Calculated properties

formula	symmetry	case	method	remark	highest-frequency Γ mode without LO–TO splitting [cm-1]
InGaSeTe	P3m1	-1% biaxial strain in the (0001) plane	MACE-MPA-0+D3(BJ) (machine-learned potential)	without LO-TO splitting	247
InGa2Al3Sb6	P3m1	at 1 GPa	PBEsol	without LO-TO splitting	329
LaGeTaO6	#149	-	r²SCAN	without LO-TO splitting	762
gamma-SrRh2As2	-	+3.6% strain along the [001] axis, no transverse cell relaxation	r²SCAN	without LO-TO splitting	240
ScCuPb	#216	-	PET-MAD-S 1.6 (machine-learned potential)	without LO-TO splitting	208
VMoP2	#44	-	PET-MAD-S 1.6 (machine-learned potential)	without LO-TO splitting	411
SrCuAsF	#129	strained +3.38% in shear between [100] and [001]	r²SCAN	without LO-TO splitting	296
β-copper tetraborate	-	-	r²SCAN	without LO-TO splitting	1221
ordered TlCd0.5Zn0.5F3	#225	-	PET-MAD-S 1.6 (machine-learned potential)	without LO-TO splitting	500
AcUN3	#221	-	r²SCAN	has imaginary modes; without LO-TO splitting	537
Ca5Ta4O15	#165	-	r²SCANh	without LO-TO splitting	945
Y2MgCoO6	P21/c	-	r²SCAN+U	without LO-TO splitting	667
In2Bi	#194	-	HISS+SOC	without LO-TO splitting	99
Li2ScGaSe4	#82	-	PBEsol	without LO-TO splitting	332
Ga2InAs2Sb	P3m1	-	GAM	without LO-TO splitting	234
Gd4Hf3O12	#2	-	r²SCAN	without LO-TO splitting	725
ordered Mg0.5Cd0.5Te0.5S0.5	#6	strained +3.6% in shear between [001] and [010]	r²SCAN	without LO-TO splitting	334
Pb2MgSi2O7	#113	-	r²SCAN	without LO-TO splitting	1055
RhPdZn2	#123	-	PBEsol	without LO-TO splitting	249
CrPt9Au2	P4/mmm	-	r²SCAN	doubtful; without LO-TO splitting	220
TiRuFeGe	F-43m	-	r²SCAN	without LO-TO splitting	273
Zr2Nb5	#166	-	SevenNet-l3i5 (machine-learned potential)	doubtful: it relaxed to a cell whose proportions differ from the given one's by over 8%; without LO-TO splitting	230
Mg2BN2Cl	C2/c	-	HSE06	without LO-TO splitting	1769
PtPdNi4	#216	-	HISS	without LO-TO splitting	430
ZrTe2S6	C2/m	-1% biaxial strain in the (001) plane	r²SCAN+D3(BJ)	without LO-TO splitting	316
NiAs-type SnCu	P63/mmc	-2.4% biaxial strain in the (10-10) plane	r²SCAN	without LO-TO splitting	259
InGaCrF6	C2	-	r²SCAN+U	without LO-TO splitting	519
Sr2NiO2F2	#139	-	r²SCAN	without LO-TO splitting	472
V2NP	P63/mmc	-	HSE06	without LO-TO splitting	591
Nb5Fe	#123	+0.8% isotropic strain within the (001) plane	MACE-MPA-0 (machine-learned potential)	without LO-TO splitting	229
Fe-langasite Sr3Fe3TaSi2O14	-	-	r²SCAN+U	without LO-TO splitting	987
GaAl2N3	#71	at p = 4 GPa	r²SCAN	without LO-TO splitting	687